First-principles data

Calculations on Hf$_6$RuSn$_2$ [P$\bar{6}$2m, hexagonal] with r²SCAN yield an unscreened intraband plasma energy of 3.85 eV, a lowest unscreened intraband plasma energy over electric-field directions of 1.97 eV, a lowest volume plasmon energy E$_p$ of 17.28 eV, a total solar absorptance of an opaque surface of 45 %, a daylight transmittance of a 10 nm film of 25 % and a width of the hyperbolic frequency range of 0.00 eV. With GW (G₀W₀@r2SCAN), we obtain for Ca$_3$Cu$_2$O$_5$ [Immm, orthorhombic] a quasiparticle renormalization factor Z at the VBM of 0.68 and a Z(CBM) of 0.66. Calculations on Y$_2$PtZn [Amm2, orthorhombic] with PET-OMAD-S (machine-learned potential) yield a lowest ω$_{opt}$(Γ) (< 0 if imaginary) of 96.13 cm⁻¹. Calculations on ζ-Ti$_4$N$_3$ with r²SCAN yield an absorption cross section per unit volume of a small sphere in water from 400 to 700 nm of 22 μm²/μm³ and an absorption cross section per unit volume of a small sphere in water from 700 to 1350 nm of 4.4 μm²/μm³. Calculations on CsAgO$_2$ [C2/c, monoclinic] with AM05 (remark: doubtful) yield a harmonic average of the effective mass of holes over crystal directions of 2.864 m_0. Calculations on K$_3$Cr$_2$VSe$_6$ [C2/m, monoclinic] with r²SCAN yield a Cr local moment of 3.01 μ_B and a V local moment of 1.89 μ_B. With r2SCAN+U, we obtain for NaAg2CeBr6 [R3] a calculated min. direct gap of 2.14 eV. With G0W0+BSE, we obtain for MgSn$_2$Cl$_6$ [C2/m, monoclinic] a binding energy of the first direct exciton of 0.637 eV, a lowest dipole-allowed exciton energy of 4.366 eV and a refractive index at 589 nm including excitonic effects of 2.159.